Calculated properties

KYb(SO$_4$)$_2$ (No. 2)
functional: r2SCAN meta-GGA
V$_{zz}$(K): -2.07 ×10²¹ V/m²
η$_Q$(K): 0.87
size of the K NMR quadrupolar coupling C$_Q$: 3.02 MHz
K NQR frequency ν$_{NQR}$ (highest line): 1.69 MHz

BaSr$_2$MgSi$_2$O$_8$ (No. 164), K-for-Ba substitution (K$_{\mathrm{Ba}}$)
functional: r2SCAN with HSE06 band edges
remark: further charges may be stable
zero-phonon energy for electron capture at a centre of charge 0: 5.34 eV
d$_{FC}$ (electron capture, initial charge state 0): 1.53 eV
average phonon energy for electron capture in charge state 0: 66 meV
lower bound on the HR factor for electron capture at charge 0: 23.0
classical activation energy for non-radiative electron capture by a centre of charge 0: 2.37 eV
emission peak energy for radiative electron capture in charge state 0: 3.81 eV

LaCoSiN (No. 129)
functional: r2SCAN meta-GGA
K$_0$: 157 GPa

NbCo$_6$Si$_5$ (No. 65), P = 6 GPa
functional: r2SCAN+rVV10
DOS within ~0.4 eV of E$_F$: 0.649 states/eV per atom

BaSiAs$_2$ (No. 122)
functional: r2SCAN+rVV10
barycentre of the filled part of the As 4p band referenced to the valence band edge E$_v$: -2.76 eV

ZnP$_2$ (No. 194)
functional: DFT-LDA
minimum optical phonon frequency ω$_{min}$ at the Γ point (imaginary modes negative): 65.10 cm-1

Cs$_2$CaCdBr$_6$ (No. 164)
functional: r2SCAN+rVV10
valence-band separation E$_{v1}$ − E$_{v2}$: 0.00 eV

film of tetragonal SrO$_2$(001) on cubic Si(100)
functional: r2SCAN+rVV10 with HSE06 band edges
valence band step from Si to SrO$_2$: -1.56 eV
conduction band step from Si to SrO$_2$: 2.03 eV

YLuAg4O8 (I-4)
functional: SevenNet-l3i5 (machine-learned potential)
elastic modulus C$_{44}$: 28.41 GPa
isotropic Poisson ratio (VRH): 0.375
polycrystalline longitudinal sound velocity: 4.977 km s⁻¹
transverse elastic wave velocity in the polycrystal: 2.225 km s⁻¹
elastic Debye temperature θ$_D$: 319.2 K

MgRhOsO$_6$ (No. 102)
functional: r2SCAN meta-GGA
formation energy per atom: -1.49 eV atom⁻¹

BaLaAgTe$_2$Se (No. 63), holes
functional: HSE06 with spin–orbit coupling
thermoelectric power at 600 K and a carrier density of 1e+18 cm⁻³: 572 uV/K
thermoelectric power at 600 K and a carrier density of 1e+19 cm⁻³: 376 uV/K
thermoelectric power at 600 K and a carrier density of 1e+20 cm⁻³: 193 uV/K
thermoelectric power at 600 K and a carrier density of 1e+21 cm⁻³: 60 uV/K

Pt$_6$AgSb (No. 225)
functional: r2SCAN meta-GGA
average Bader volume per Pt atom: 16.7 Å^3
average Bader volume per Ag atom: 13.6 Å^3
average Bader volume per Sb atom: 14.5 Å^3